compound  space group  functional  result
CaAg2Te2  P-3m1, trigonal  DFT (PBEsol)  cell volume 131.8 Å³; number of atoms in the cell 5
Pd4Pb  R-3m, rhombohedral  r2SCAN meta-GGA  cell volume (hexagonal axes) 988.8 Å³; number of atoms in the cell 60
Sr2NbO4  I4/mmm, tetragonal  DFT (PBEsol)  cell volume (14 atoms) 200.6 Å³; volume per atom 14.33 Å³
Al4B4N7As  Pmm2  rev-vdW-DF2  cell volume (16 atoms) 201.5 Å³